Computed values

Nb4Ag2O11 [Cc] / DFT-r2SCAN (remark: signs depend on the cell's orientation) / electronic contribution to the Pockels coefficient r33: 1.96 pm/V / electronic contribution to the Pockels coefficient r42: 0.28 pm/V / electronic contribution to the Pockels coefficient r31: 0.14 pm/V / electronic contribution to the Pockels coefficient r62: 0.27 pm/V / electronic contribution to the Pockels coefficient r11: 0.27 pm/V / electronic contribution to the Pockels coefficient r23: 0.28 pm/V